Si3C2Ge [I-4m2], +3% biaxial strain in the (100) plane by N12 (remark: doubtful) -> E$_{strain}$ 8.943 meV per atom